First-principles data

* RaTiN2 (P4/nmm): r²SCAN volume of the unit cell 134.9 Å³, number of formula units Z 2
* TiVO4 (Cmcm): GGA-PBE volume of the unit cell (Z = 4) 297.3 Å³, volume per atom 12.39 Å³
* PbSrTiSnO6 (P4/mmm): GGA-PBEsol volume of the unit cell 254.5 Å³, number of atoms in the cell 20, volume per atom 12.72 Å³
* Pt5NiCu4 (P4/mmm): GGA-PBEsol volume of the unit cell (10 atoms) 131.9 Å³
* rock-salt HfN (Fm-3m): GGA-PBE volume of the unit cell 92.53 Å³, number of atoms in the cell 8
* Sr7Sc16CrSe32 (P-1): HSEsol volume of the unit cell 1451 Å³, number of atoms in the cell 56, volume per atom 25.91 Å³
* Ti2SnN (P63/mmc): r²SCAN volume of the unit cell (Z = 2) 115.9 Å³
* MnFe2In (P4/mmm): PET-OMat-S (machine-learned potential) volume of the unit cell 56.88 Å³, number of atoms in the cell 4, volume per atom 14.22 Å³
* chalcopyrite MgGeP2: r2SCAN+rVV10 volume of the unit cell 350.1 Å³, number of atoms in the cell 16
* Hf4Se3S5 (P3m1): PBEsol+D3(BJ) volume of the unit cell 254.3 Å³, number of formula units Z 1
* NaLuSc2In2Se6 (Cmcm): r2SCAN+rVV10 volume of the unit cell (48 atoms) 1201 Å³, volume per atom 25.03 Å³
* Ca3ScNBi2 (Immm): PET-OMat-S (machine-learned potential) volume of the unit cell 357.5 Å³, number of formula units Z 2